Task: estimate the r²SCAN+rVV10 result for orthorhombic Sr$_2$ZnSb$_2$ (Cmc2$_1$).
Answer: upper limit on the depth of the polar energy well 46.3 meV per atom and E$_{nonpolar}$ − E$_{polar}$ 46.3 meV per atom